Computed values

- orthorhombic Cu₃RhSr₄ (space group Pmm2, no. 25): r²SCAN volume-normalised absorption cross-section of a small spherical particle in water over 400–700 nm 26 μm²/μm³, volume-normalised absorption cross-section of a small spherical particle in water over 700–1350 nm 8.7 μm²/μm³